Calculated properties

DFT (r2SCAN) gives Zr<sub>3</sub>Tc (Immm, orthorhombic) a unscreened plasma energy of free electrons of 4.43 eV, a least unscreened plasma energy over polarisations of 4.25 eV, a lowest plasmon of 10.22 eV, a sunlight absorbed by an opaque piece of 42 %, a daylight through a 10 nm film of 18 % and a width of hyperbolic range of 0.00 eV.

DFT (r2SCAN) gives Ni<sub>3</sub>Sn<sub>4</sub> (C2/m, monoclinic) (at a temperature of 600 K) a cubic forces at classical thermal displacements percent of harmonic of 29, a four phonon percent of heat carrying phonons scattering of 11 and a tunnelling percent of conductivity of 11.